When MgTiRhPt (space group F4̄3m, no. 216) is calculated with DFT (r2SCAN), the distance to the convex hull is 44 meV atom⁻¹, the E_coh is 5.24 eV atom⁻¹, the DOS(EF) is 0.74 per eV per atom, the bare Sommerfeld coefficient is 7.00 mJ/(mol K²), the mass density is 10.23 g cm⁻³ and the formation energy E_f calculated with spin–orbit coupling (SOC) is -0.851 eV atom⁻¹.
We ran PBEsol+DMFT on Mg₄Cu₂S₅O (space group C2/m, no. 12) and found that its linear specific heat coefficient γ is 0.61 mJ/(mol K²).
When rhombohedral sodium niobium oxide (NaNbO3) (space group R3c, no. 161) is calculated with DFT (r2SCAN), the heat capacity Cv at 50 K is 13.5 J/(mol K), the heat capacity Cv at 100 K is 43.5 J/(mol K), the heat capacity Cv at 200 K is 81.0 J/(mol K), the heat capacity Cv at 298 K is 98.5 J/(mol K), the heat capacity Cv at 600 K is 116.5 J/(mol K) and the heat capacity Cv at 1000 K is 121.5 J/(mol K).
We ran DFT (r2SCAN) on PdSb (Pd → Ag substitution at 2 of 10 Pd sites) and found that its relative volume change upon formation from the pure elements is -9.33 %, its heat of formation is -0.3306 eV/atom and its energy relative to competing phases is 0.0357 eV/atom.
We ran DFT (r2SCAN) on BaIrAgIn₂ (space group P4/mmm, no. 123) and found that its distance to the convex hull is 102 meV atom⁻¹, its E_coh is 3.67 eV atom⁻¹, its DOS(EF) is 0.34 per eV per atom, its bare Sommerfeld coefficient is 4.05 mJ/(mol K²), its mass density is 7.88 g cm⁻³ and its formation energy E_f calculated with spin–orbit coupling (SOC) is -0.301 eV atom⁻¹.
When SrMo₂Si₂C (space group P4/mmm, no. 123) is calculated with PBEsol+DMFT, the linear specific heat coefficient γ is 8.160 mJ/(mol K²).
When Cu₃AlSe₄ (space group I4̄2m, no. 121) is calculated with DFT (r2SCAN), the distance to the convex hull is 3 meV atom⁻¹, the E_coh is 3.65 eV atom⁻¹, the DOS(EF) is 0.76 per eV per atom, the bare Sommerfeld coefficient is 14.32 mJ/(mol K²) and the mass density is 5.28 g cm⁻³.
We ran r2SCAN+DMFT at 600 K with a fixed double counting on Fe₉ZnAl₁₇ (space group I4mm, no. 107) (double counting: fixed, bands: r2scan, kelvin: 600) and found that its magnetic-ion share of the DMFT DOS at the gap edge where that share is smaller (0 if gapless or if a wide band sets the gap) is 0.00 % and its electronic heat capacity coefficient by DMFT is 16 mJ/(mol K²).
We ran r2SCAN+rVV10 on Ca2AgSb (space group Fm-3m) and found that its distance to the convex hull is 106 meV atom⁻¹, its E_coh is 3.36 eV atom⁻¹, its DOS(EF) is 0.04 per eV per atom, its bare Sommerfeld coefficient is 0.40 mJ/(mol K²), its mass density is 4.92 g cm⁻³ and its formation energy E_f calculated with spin–orbit coupling (SOC) is -0.762 eV atom⁻¹.
We ran DFT (r2SCAN) on CoRhSb₂ (space group P3̄m1, no. 164) and found that its distance to the convex hull is 113 meV atom⁻¹, its E_coh is 4.08 eV atom⁻¹, its DOS(EF) is 0.47 per eV per atom, its bare Sommerfeld coefficient is 4.44 mJ/(mol K²), its mass density is 9.40 g cm⁻³ and its formation energy E_f calculated with spin–orbit coupling (SOC) is -0.260 eV atom⁻¹.
We ran DFT (r2SCAN) on Ba₂Pd₄In₃Bi (space group P4̄m2, no. 115) and found that its distance to the convex hull is 92 meV atom⁻¹, its E_coh is 3.67 eV atom⁻¹, its DOS(EF) is 0.42 per eV per atom, its bare Sommerfeld coefficient is 9.8 mJ/(mol K²), its mass density is 8.27 g cm⁻³ and its formation energy E_f calculated with spin–orbit coupling (SOC) is -0.670 eV atom⁻¹.
When Sr₂Pt₃AgSn₄ (space group P4̄m2, no. 115) is calculated with DFT (r2SCAN), the distance to the convex hull is 13 meV atom⁻¹, the E_coh is 4.40 eV atom⁻¹, the DOS(EF) is 0.41 per eV per atom, the bare Sommerfeld coefficient is 9.6 mJ/(mol K²), the mass density is 9.46 g cm⁻³ and the formation energy E_f calculated with spin–orbit coupling (SOC) is -0.722 eV atom⁻¹.
We ran DFT (PBEsol) on IrRh (space group P6̄m2, no. 187) and found that its lowest Γ-point phonon frequency excluding acoustic modes (imaginary reported as negative) is 148.4 cm⁻¹, its average linear CTE at 300 K is 6.839 10⁻⁶/K, its α⊥c(300 K) is 6.351 10⁻⁶/K, its linear thermal expansion coefficient parallel to the c axis at 300 K is 7.816 10⁻⁶/K, its Grüneisen parameter at 300 K is 2.372 and its Cp at 300 K is 50.02 J/(mol K).
We ran DFT (r2SCAN) on ordered W₀.₂₅Mo₀.₇₅ (space group Fm3̄m, no. 225) and found that its heat capacity Cv at 50 K is 4.3 J/(mol K), its heat capacity Cv at 100 K is 14.0 J/(mol K), its heat capacity Cv at 200 K is 21.3 J/(mol K), its heat capacity Cv at 298 K is 23.2 J/(mol K), its heat capacity Cv at 600 K is 24.5 J/(mol K) and its heat capacity Cv at 1000 K is 24.8 J/(mol K).
When Rb₂YPuO₆ (space group Fm3̄m, no. 225) is calculated with DFT (r2SCAN), the heat capacity Cv at 50 K is 49 J/(mol K), the heat capacity Cv at 100 K is 114 J/(mol K), the heat capacity Cv at 200 K is 183 J/(mol K), the heat capacity Cv at 298 K is 212 J/(mol K), the heat capacity Cv at 600 K is 238 J/(mol K) and the heat capacity Cv at 1000 K is 245 J/(mol K).
When SrPt₃Ga₄ (space group P4/mmm, no. 123) is calculated with DFT (r2SCAN), the distance to the convex hull is 37 meV atom⁻¹, the E_coh is 4.57 eV atom⁻¹, the DOS(EF) is 0.41 per eV per atom, the bare Sommerfeld coefficient is 7.76 mJ/(mol K²), the mass density is 10.35 g cm⁻³ and the formation energy E_f calculated with spin–orbit coupling (SOC) is -0.770 eV atom⁻¹.
When CeAu₂Al₂ (space group P4/nmm, no. 129) is calculated with DFT (r2SCAN), the heat capacity Cv at 50 K is 51.0 J/(mol K), the heat capacity Cv at 100 K is 83.5 J/(mol K), the heat capacity Cv at 200 K is 109.5 J/(mol K), the heat capacity Cv at 298 K is 117.5 J/(mol K), the heat capacity Cv at 600 K is 123.0 J/(mol K) and the heat capacity Cv at 1000 K is 124.0 J/(mol K).
We ran DFT (r2SCAN) on Ni₃Pd₃Se₈ (space group R3̄m, no. 166) and found that its distance to the convex hull is 32 meV atom⁻¹, its E_coh is 3.65 eV atom⁻¹, its DOS(EF) is 0.54 per eV per atom, its bare Sommerfeld coefficient is 17.6 mJ/(mol K²) and its mass density is 6.97 g cm⁻³.
When NpPuO₆Br₂ (space group C2/m, no. 12) is calculated with r2SCAN+U, the distance to the convex hull is 141 meV atom⁻¹, the DOS(EF) is 0.29 per eV per atom, the bare Sommerfeld coefficient is 6.9 mJ/(mol K²), the mass density is 5.77 g cm⁻³ and the D(EF) with spin-orbit interaction is 0.32 per eV per atom.
When Ca₂SbO₂Se₂ (space group C2/m, no. 12) is calculated with DFT (r2SCAN), the distance to the convex hull is 131 meV atom⁻¹, the E_coh is 4.41 eV atom⁻¹, the DOS(EF) is 0.20 per eV per atom, the bare Sommerfeld coefficient is 3.29 mJ/(mol K²), the mass density is 4.63 g cm⁻³ and the formation energy E_f calculated with spin–orbit coupling (SOC) is -1.911 eV atom⁻¹.
When ZrCr2AlC2 (space group P63/mmc) (on the lattice of TiCr2AlC2) is calculated with PBEsol+DMFT, the linear specific heat coefficient γ is 17.634 mJ/(mol K²).
We ran r2SCAN+rVV10 on La₃YS₆ (space group R3̄, no. 148) and found that its S_vib(50 K) is 38 J/(mol K), its S_vib(100 K) is 114 J/(mol K), its S_vib(200 K) is 243 J/(mol K), its S_vib(298 K) is 332 J/(mol K), its S_vib(600 K) is 500 J/(mol K) and its S_vib(1000 K) is 626 J/(mol K).
We ran DFT (r2SCAN) on Sc₅Se₄ (space group I4/m, no. 87) and found that its distance to the convex hull is 121 meV atom⁻¹, its E_coh is 4.87 eV atom⁻¹, its DOS(EF) is 0.67 per eV per atom, its bare Sommerfeld coefficient is 14.22 mJ/(mol K²) and its mass density is 4.29 g cm⁻³.
When Sc₅Zn₄In (space group P4/mmm, no. 123) is calculated with DFT (r2SCAN), the distance to the convex hull is 0.0 meV atom⁻¹, the E_coh is 3.28 eV atom⁻¹, the DOS(EF) is 0.63 per eV per atom, the bare Sommerfeld coefficient is 14.9 mJ/(mol K²) and the mass density is 5.19 g cm⁻³.